Formula & Space group & Theory & Result \\
\hline
orthorhombic CuAsF$_{4}$ & Cmmm & PBE & volume of the conventional unit cell (12 atoms) 172.3 Å³ \\
LaUSb2S2 & P4/nmm & r2SCAN & cell volume (Z = 2) 308.5 Å³ \\
rhombohedral Ga$_{3}$AlYSr & R3m & SevenNet-l3i5 (machine-learned potential) & unit-cell volume (hexagonal axes) 388.4 Å³; number of atoms in the cell 18 \\
orthorhombic Bi$_{3}$Mg$_{3}$Ga$_{2}$ & Fmmm & PBEsol & unit cell volume 780.6 Å³; number of formula units Z 4 \\
monoclinic ZrTl$_{2}$Se$_{3}$ & P2$_{1}$/m & HSE06 & unit cell volume (Z = 2) 352.2 Å³ \\
orthorhombic Ga$_{4}$P$_{3}$Sb & Amm2 & RPBE & volume of the unit cell (16 atoms) 386.5 Å³ \\
orthorhombic Pb$_{2}$TeS & Imma & SevenNet-0 (machine-learned potential) & unit cell volume 513.1 Å³; number of formula units Z 4; volume per atom 32.07 Å³ \\
AlV$_{2}$C MAX phase & P6$_{3}$/mmc & PET-MAD-S 1.6 (machine-learned potential) & volume of the unit cell 94.72 Å³; number of atoms in the cell 8 \\
cubic SnMgF$_{6}$ & Fm-3m & r2SCAN & cell volume 488.9 Å³; number of formula units Z 4 \\
monoclinic Ni$_{2}$Co$_{2}$GeSi$_{3}$ & Pm & PBEsol & unit cell volume 95.35 Å³; number of formula units Z 1; volume per atom 11.92 Å³ \\
tetragonal FeTa$_{2}$Mn & P4/mmm & SevenNet-l3i5 (machine-learned potential) & volume of the conventional unit cell (4 atoms) 56.21 Å³; volume per atom 14.05 Å³ \\
hexagonal SnS & P-6m2 & HSE06 & unit cell volume (Z = 1) 48.54 Å³; volume per atom 24.27 Å³ \\